amorphous Ti51Si35Ta14 oxide by r²SCAN+rVV10 (remark: a learned potential made the glass; this method failed its lab check; its conductivities tend to be low) → thermal conductivity (Allen-Feldman, 100 K) 0.399 W/(m·K), thermal conductivity (Allen-Feldman, 150 K) 0.551 W/(m·K), thermal conductivity (Allen-Feldman, 200 K) 0.660 W/(m·K), thermal conductivity (Allen-Feldman, 250 K) 0.741 W/(m·K), thermal conductivity (Allen-Feldman, 400 K) 0.885 W/(m·K), thermal conductivity (Allen-Feldman, 500 K) 0.936 W/(m·K)
trigonal RbCaInBr$_{6}$ in P-31c, #163 by r²SCAN+rVV10 → average electron effective mass 0.96 m_0
K2HAsO4·6H2O in Cc by hybrid DFT (HSE06) → calculated energy gap 6.3 eV
(100) tetragonal Al$_{2}$BP$_{2}$As surface in I-4m2, #119, 7.3 Å film by PET-OMAD-S+D3(BJ) (machine-learned potential) → E$_{surf}$ 1.2 J/m^2